First-principles data

At the PET-OMAD-S (machine-learned potential) level, MoGeSi (space group I4mm) shows a lowest optical-branch frequency at the BZ center (negative for an imaginary mode) of 200.2 1/cm, a mean coefficient of linear thermal expansion at T = 300 K of 8.418 ×10⁻⁶ K⁻¹, a linear thermal expansivity normal to the c-axis at 300 K of 7.946 ×10⁻⁶ K⁻¹, a linear thermal expansion coefficient parallel to the c axis at 300 K of 9.363 ×10⁻⁶ K⁻¹, a Grüneisen γ(300 K) of 1.771 and a heat capacity at constant pressure (300 K) of 67.92 J/(mol K).
According to r²SCAN, Cu₂Pd₆Fe (space group C2/m) has a distance to the convex hull of 26 meV/atom, a cohesion energy of 4.24 eV per atom, an electronic density of states at the Fermi level N(EF) of 0.47 per eV per atom, a bare electronic specific heat coefficient γ of 9.99 mJ/(mol K²) and a volumetric mass density of 10.84 g/cm³.
According to r²SCAN, SnPtY (space group P-62m) has a distance to the convex hull of 0.0 meV/atom, a cohesion energy of 5.54 eV per atom, an electronic density of states at the Fermi level N(EF) of 0.30 per eV per atom, a bare electronic specific heat coefficient γ of 2.10 mJ/(mol K²), a volumetric mass density of 10.3 g/cm³ and a spin-orbit-corrected formation energy per atom of -1.168 eV per atom.
At the r²SCAN level, PdCa₂K₃O₆ (space group C2/m) shows a distance to the convex hull of 50 meV/atom, a cohesion energy of 4.11 eV per atom, an electronic density of states at the Fermi level N(EF) of 0.61 per eV per atom, a bare electronic specific heat coefficient γ of 17.3 mJ/(mol K²) and a volumetric mass density of 3.77 g/cm³.